monoclinic Pb2U3S8 (C2/m, no. 12) by r2SCAN+rVV10 -> distance to the convex hull 104 meV per atom, cohesive energy 5.12 eV/atom, Fermi-level density of states 0.34 per eV per atom, bare linear specific-heat coefficient γ_b 10.5 mJ/(mol K²), mass per unit volume 6.21 g/cc, formation enthalpy with spin-orbit coupling -1.324 eV/atom
rhombohedral Y6Se3S2 (R-3m, no. 166) by r2SCAN+rVV10 -> distance to the convex hull 14 meV per atom, cohesive energy 5.62 eV/atom, Fermi-level density of states 0.45 per eV per atom, bare linear specific-heat coefficient γ_b 11.6 mJ/(mol K²), mass per unit volume 5.27 g/cc
WCr2B4 (Immm) by r2SCAN -> distance to the convex hull 41 meV per atom, cohesive energy 6.03 eV/atom, Fermi-level density of states 0.29 per eV per atom, bare linear specific-heat coefficient γ_b 4.83 mJ/(mol K²), mass per unit volume 9.00 g/cc, formation enthalpy with spin-orbit coupling -0.348 eV/atom
monoclinic LaYPd (P21/c, no. 14) by r2SCAN -> distance to the convex hull 44 meV per atom, cohesive energy 4.62 eV/atom, Fermi-level density of states 0.94 per eV per atom, bare linear specific-heat coefficient γ_b 6.63 mJ/(mol K²), mass per unit volume 6.48 g/cc